DFT results

Formula  Space group  Functional  Result
BaYMn₂O₆  #12  r²SCAN+U  electron occupation of the 5p subshell per barium atom 5.9; occupied Ba 5p band center relative to the Fermi level -11.16 eV; electron occupation of the 4d subshell per yttrium atom 1.1; occupied Y 4d band center relative to the Fermi level -3.81 eV; electron occupation of the 3d subshell per manganese atom 4.9; occupied Mn 3d band center relative to the Fermi level -4.44 eV
K₃CaHAs₂O₈  #12  r2SCAN meta-GGA  electron occupation of the 4p subshell per arsenic atom 1.2; VBM-referenced center of mass of the occupied As 4p partial DOS -3.98 eV; electron occupation of the 2p subshell per oxygen atom 5.1; VBM-referenced center of mass of the occupied O 2p partial DOS -1.75 eV
CaAu₃Ga₃  #11  r2SCAN meta-GGA  electron occupation of the 5d subshell per gold atom 9.6; occupied Au 5d band center relative to the Fermi level -5.02 eV; electron occupation of the 4s subshell per gallium atom 1.4; occupied Ga 4s band center relative to the Fermi level -6.23 eV; electron occupation of the 4p subshell per gallium atom 2.3; occupied Ga 4p band center relative to the Fermi level -3.59 eV
Y4NiGa12  Im-3m  r2SCAN meta-GGA  electron occupation of the 4p subshell per gallium atom 2.0; occupied Ga 4p band center relative to the Fermi level -3.44 eV
Ca2Rh4AuSb3  P-4m2  r2SCAN meta-GGA  electron occupation of the 4d subshell per rhodium atom 8.6; occupied Rh 4d band center relative to the Fermi level -2.51 eV; electron occupation of the 5d subshell per gold atom 9.7; occupied Au 5d band center relative to the Fermi level -4.68 eV; electron occupation of the 5s subshell per antimony atom 1.6; occupied Sb 5s band center relative to the Fermi level -10.29 eV
Na₂NbPN₄  #82  r2SCAN meta-GGA  electron occupation of the 4d subshell per niobium atom 3.1; VBM-referenced center of mass of the occupied Nb 4d partial DOS -3.43 eV; electron occupation of the 3p subshell per phosphorus atom 1.1; VBM-referenced center of mass of the occupied P 3p partial DOS -5.03 eV; electron occupation of the 2p subshell per nitrogen atom 4.3; VBM-referenced center of mass of the occupied N 2p partial DOS -2.53 eV
ZrPtAu  #63  r2SCAN meta-GGA  electron occupation of the 4d subshell per zirconium atom 3.0; occupied Zr 4d band center relative to the Fermi level -3.08 eV; electron occupation of the 5d subshell per platinum atom 9.0; occupied Pt 5d band center relative to the Fermi level -3.46 eV; electron occupation of the 5d subshell per gold atom 9.6; occupied Au 5d band center relative to the Fermi level -5.15 eV
Pd₅AgAs₂  #71  r2SCAN meta-GGA  electron occupation of the 4d subshell per palladium atom 9.2; occupied Pd 4d band center relative to the Fermi level -3.03 eV; electron occupation of the 4d subshell per silver atom 9.9; occupied Ag 4d band center relative to the Fermi level -4.13 eV; electron occupation of the 4s subshell per arsenic atom 1.6; occupied As 4s band center relative to the Fermi level -11.99 eV
SmPO₄  #14  r2SCAN meta-GGA  electron occupation of the 5d subshell per samarium atom 1.1; VBM-referenced center of mass of the occupied Sm 5d partial DOS -3.30 eV; electron occupation of the 3p subshell per phosphorus atom 1.0; VBM-referenced center of mass of the occupied P 3p partial DOS -4.95 eV; electron occupation of the 2p subshell per oxygen atom 5.0; VBM-referenced center of mass of the occupied O 2p partial DOS -2.60 eV
Rb6PbCl8  R-3  r²SCAN+rVV10  electron occupation of the 4p subshell per rubidium atom 6.0; VBM-referenced center of mass of the occupied Rb 4p partial DOS -8.98 eV; electron occupation of the 6s subshell per lead atom 1.9; VBM-referenced center of mass of the occupied Pb 6s partial DOS -5.67 eV; electron occupation of the 6p subshell per lead atom 1.3; electron occupation of the 3p subshell per chlorine atom 5.7
Ti4TaAl5  P4/mmm  r2SCAN meta-GGA  electron occupation of the 3d subshell per titanium atom 3.0; occupied Ti 3d band center relative to the Fermi level -1.36 eV; electron occupation of the 5d subshell per tantalum atom 4.1; occupied Ta 5d band center relative to the Fermi level -2.45 eV; electron occupation of the 3p subshell per aluminum atom 2.4; occupied Al 3p band center relative to the Fermi level -3.12 eV
Cs₂In₇Bi  #115  r2SCAN meta-GGA  electron occupation of the 6s subshell per bismuth atom 1.7; occupied Bi 6s band center relative to the Fermi level -10.86 eV; electron occupation of the 6p subshell per bismuth atom 3.2; occupied Bi 6p band center relative to the Fermi level -2.58 eV